First-principles data

- γ-tellurium dioxide (TeO2) (P2₁2₁2₁): DFT (r2SCAN) theoretical density at a temperature of 300 K 5.47 g/cm3, bulk modulus K0 in the static approximation 28 GPa, bulk modulus of elasticity at 0 K 26 GPa, bulk modulus of elasticity at 300 K 24 GPa, heat capacity Cp at 300 K 59.4 J/(mol K), mass-specific heat capacity at 300 K 0.372 kJ/(kg K) [lab value: TeO2 (P41212): heat capacity 66.5 J/(mol K) (298 K); TeO2 (phase not stated): density 5.91 g/cm³ (one of two forms listed, form not named); TeO2 (tetragonal, P41212): bulk modulus 44.4 GPa]